Calculated properties

Formula & Space group & Theory & Electrons' distance to the next band at their edge [eV] & Holes' least distance to the next band, among the states near their edge [eV] & Hole mass in the lightest direction [mₑ] & Hole mass in the heaviest direction [mₑ] & Distance from the holes' edge to the other spin's [eV] & Holes' distance to the next band at their edge [eV] \\
\hline
Al2GeO5 & Pnnm & r²SCAN & 2.22 & 0.10 & 1.98 & 10.86 & 0.00 & 0.35 \\
LiNb3O8 & P2_1/c, monoclinic & r²SCAN & 0.09 & 0.00 & 3.35 & 13.34 & 0.00 & 0.17 \\